rocksalt HfN (Fm-3m) was studied in DFT-r2SCAN, where its r2SCAN full-QHA average linear CTE at 300 K equals 7.1 ppm/°C and its fraction of the positive contribution to thermal expansion canceled by modes with negative Grüneisen parameters at 300 K (r2SCAN) equals 0.00 %. Experimentally, it has a linear thermal expansion coefficient of 6.9 10⁻⁶/K (fcc). Within DFT-r2SCAN, CdAsP (I212121) is found to have a r2SCAN full-QHA average linear CTE at 300 K of 8.9 ppm/°C, a fraction of the positive contribution to thermal expansion canceled by modes with negative Grüneisen parameters at 300 K (r2SCAN) of 7 %, a lowest linear thermal expansion coefficient in any direction at 300 K (r2SCAN) of 3.6 ppm/°C and a highest linear thermal expansivity over all directions at 300 K from r2SCAN of 14.2 ppm/°C. VMg2P3N8 (R3) was studied in DFT-r2SCAN, where its r2SCAN full-QHA average linear CTE at 300 K equals 2.0 ppm/°C, its fraction of the positive contribution to thermal expansion canceled by modes with negative Grüneisen parameters at 300 K (r2SCAN) equals 23 % and its relaxation strength for thermoelastic damping (TED) at 300 K from r2SCAN equals 0.86 parts per thousand. Zn2CoTa2O8 (C2/c) was studied in DFT-r2SCAN, where its r2SCAN full-QHA average linear CTE at 300 K equals 2.0 ppm/°C, its fraction of the positive contribution to thermal expansion canceled by modes with negative Grüneisen parameters at 300 K (r2SCAN) equals 42 % and its relaxation strength for thermoelastic damping (TED) at 300 K from r2SCAN equals 0.526 parts per thousand.